Simulation summary

Li4In2Al2Se3S5 [P1] was studied in PET-OMAD-S (machine-learned potential), where its conventional cell volume equals 353.7 Å³ and its number of formula units Z equals 1.
Within PBE0, cubic Laves phase GdPt2 is found to have a volume of the conventional unit cell of 452.6 Å³ and a number of atoms in the cell of 24.